Task: estimate the hybrid DFT (HSE06) result for triclinic CaEuTbNbO6 (space group P-1, no. 2) (remark: 4f levels left out).
Answer: calculated min. direct gap 1.49 eV

Task: estimate the hybrid DFT (HSE06) result for rhombohedral magnesium zinc selenide Mg4ZnSe5 (space group R3m, no. 160).
Answer: calculated min. direct gap 3.05 eV

Task: estimate the hybrid DFT (HSE06) result for TlNbO3 (space group Amm2).
Answer: calculated min. direct gap 2.71 eV

Q: What does DFT (r2SCAN) give for monoclinic silver cadmium palladium fluoride Ag2CdPdF6 (space group C2/m, no. 12)?
A: The calculated min. direct gap is 1.55 eV.